DFT results

Q: What does r²SCAN give for KLuYSbO6 (C2)?
A: The net moment is 0.00 μB/formula unit.

Task: estimate the r²SCAN result for Li2BeZnP2 (P4/nmm).
Answer: total magnetic moment 0.00 μB per formula unit

Q: What does PBEsol give for FeCo4Ga3 (R-3m) (remark: other calculations of this phase find no net moment)?
A: The net moment is 5.19 μB/formula unit.

Task: estimate the PBEsol+SOC result for Pd6NiBi (P4/mmm) (remark: another spin order may be lower).
Answer: total magnetic moment 1.19 μB per formula unit